DFT-r2SCAN gives MgSb2O6 (P42/mnm) a bulk modulus of 187 GPa.

r²SCAN+rVV10 gives V2CS2 (R-3m, #166) a principal component of the electric field gradient at the sulfur site of -6.15 ×10²¹ V/m², an asymmetry parameter of the electric field gradient at S of 0.00, an absolute value of the nuclear quadrupole coupling constant of sulfur of 10.3 MHz and a highest S NQR frequency of 5.16 MHz.

r²SCAN+rVV10 gives Bi2Ge3Te6 (R3m, #160) (600 K) (remark: metallic, and in good metals electrons carry most of the heat; the lattice part leaves out scattering by electrons, so may be too high) a phonon thermal conductivity (κ_ph) of 0.69 W/(m K), a monoisotopic lattice thermal conductivity of 0.70 W/(m K), a lattice thermal conductivity κ_L for 100 nm grains of 0.66 W/(m K), a lattice component of thermal diffusivity of 0.51 mm²/s, a C_V of 1.35 MJ/(m³ K) and a heat-capacity-weighted relative anharmonic linewidth (% of phonon frequency) of 4.6.

r²SCAN+U predicts that Mn3CaO5 (P2_1/m, #11) has a Néel temperature of 237 K, a mean-field estimate of the ordering temperature of 486 K, a Curie-Weiss temperature θ_CW of 285 K, a magnon bandwidth W of 124 meV, a speed of the fastest magnons of 6.9 km/s and a min. magnon speed of 4.3 km/s.

DFT-r2SCAN gives BiCu2LiS4 (I-42m, #121) (-1.5% equibiaxial strain in (001)) a lattice parameter along the a axis of 5.421 Å, a unit-cell parameter c of 11.25 Å, a mass per unit volume of 4.734 g/cm³, a mean nearest-neighbor separation of 2.330 Å, a minimum first-shell distance around Li of 2.403 Å and a longest Li bond length in the first coordination shell of 2.403 Å.

DFT-r2SCAN gives Sc6SbAs3S2 (C2/m, #12) a C11 of 190 GPa, a C12 of 35.0 GPa, a C13 of 38.9 GPa, a C22 of 164 GPa, a C23 of 68.1 GPa and a C33 of 161 GPa.

DFT-r2SCAN predicts that the (10-11) surface of U2Ti (P6/mmm) has a vacuum work function of 3.77 eV.

DFT-r2SCAN predicts that Al5Co2Ti (I4/mmm, #139) has a calculated band gap of 0.00 eV.